DFT results

- FeB-type manganese monoboride in Pnma: DFT-r2SCAN relative increase in magnetic moments upon 1% volume expansion 0.85 %